First-principles data

Compound, Symmetry, Method, Volume of the conventional unit cell [Å³], Number of atoms in the cell
V3Cr3Ge2, "Ia-3d, cubic", r2SCAN, 808.3, 64